Crystal	Symmetry	Functional	Result
CsLiHgSe2	I-4m2	PBEsol	unit-cell volume 274.8 Å³; number of atoms in the cell 10
Mo2RhAl	Pmmm	GAM	unit-cell volume (4 atoms) 59.62 Å³; volume per atom 14.90 Å³
rutile hafnium oxide	-	r2SCAN	cell volume 74.38 Å³; number of atoms in the cell 6
Nb6InGa	Pm-3	PBEsol	volume of the unit cell 139.7 Å³; number of formula units Z 1; volume per atom 17.46 Å³